Task: estimate the r2SCAN+U result for a (112) slab of Cr2SnTeO8 (Cmmm, no. 65) (top layer 4 O, then Cr2SnTe).
Answer: local moment on the chromium atoms nearest the surface 2.27 μ_B

Task: estimate the r2SCAN+rVV10 result for a (010) slab of RbAgUS3 (Cmcm, no. 63) (top layer Rb, then 2 S).
Answer: local moment on the uranium atoms nearest the surface 1.92 μ_B

Task: estimate the r2SCAN meta-GGA result for a (001) slab of La2Co2Ga2C (C2/m, no. 12) (top layer La, then Ga).
Answer: local moment on the cobalt atoms nearest the surface 0.93 μ_B

Task: estimate the r2SCAN meta-GGA result for a (100) slab of FeCoSn2 (P2/m, no. 10) (top layer a half-occupied layer of FeCo, then 3 Sn).
Answer: local moment on the iron atoms nearest the surface 2.92 μ_B and local moment on the cobalt atoms nearest the surface 1.78 μ_B

Task: estimate the r2SCAN meta-GGA result for the (010) surface of NaPr2OsO6 (P21/c) (ending in O over O) (remark: 4f moments left out).
Answer: local moment on the osmium atoms nearest the surface 1.20 μ_B

Q: What does r2SCAN meta-GGA give for the (110) surface of Ba2TiIrO6 (Fm-3m) (ending in half a plane of O over Ba2TiIrO2)?
A: The local moment on the iridium atoms nearest the surface is 0.42 μ_B.

Q: What does r2SCAN meta-GGA give for a (100) slab of Na2CuV2O4F6·2H2O (P2_1/c, no. 14) (top layer F, then Na)?
A: The local moment on the copper atoms nearest the surface is 0.71 μ_B.

Q: What does r2SCAN meta-GGA give for a (01-1) slab of Yb2(C2O4)(HPO3)2·4H2O (P-1, no. 2) (top layer H, then OH)?
A: The local moment on the ytterbium atoms nearest the surface is 0.94 μ_B.

Q: What does r2SCAN+U give for a (110) slab of Ni2P2O7 (C2/m, no. 12) (top layer 2 O, then Ni)?
A: The local moment on the nickel atoms nearest the surface is 1.69 μ_B.

Q: What does r2SCAN meta-GGA give for a (10-11) slab of GdAl3 (R-3m, no. 166) (top layer a half-occupied layer of GdAl, then Gd)?
A: The local moment on the gadolinium atoms nearest the surface is 7.23 μ_B.

Task: estimate the r2SCAN meta-GGA result for a (10-10) slab of Fe2Si (P-62m, no. 189) (top layer Fe, then Si, Fe and Fe2Si).
Answer: local moment on the iron atoms nearest the surface 2.74 μ_B

Q: What does r2SCAN meta-GGA give for a (101) slab of beta-TiFeH (Pmma, no. 51) (top layer a half-occupied layer of H, then Fe)?
A: The local moment on the titanium atoms nearest the surface is 0.63 μ_B.

Q: What does r2SCAN meta-GGA give for a (100) slab of NaV3(PO4)3 (Ima2, no. 46) (top layer a half-occupied layer of O, then a half-occupied layer of NaPO2, a half-occupied layer of O and VO2)?
A: The local moment on the vanadium atoms nearest the surface is 1.57 μ_B.

Q: What does r2SCAN+U give for a (100) slab of TiNbO4 (I4_1md, no. 109) (top layer O, then TiNbO2)?
A: The local moment on the titanium atoms nearest the surface is 0.57 μ_B.

Q: What does r2SCAN meta-GGA give for a (10-1) slab of Ruddlesden–Popper La4Co3O10 (P2_1/c, no. 14) (top layer O (out of LaO2), then La0.5O0.5 (out of LaO2), La0.5O1.5 (out of LaO2), Co, LaO (out of LaO2), O, Co, O, LaO2, Co, LaO2, LaO2, Co, LaO2 and O)?
A: The local moment on the cobalt atoms nearest the surface is 2.08 μ_B.

Q: What does r2SCAN+U give for the (01-12) surface of rhombohedral FeF3 (R-3c) (ending in half a plane of F over F and Fe)?
A: The local moment on the iron atoms nearest the surface is 3.92 μ_B.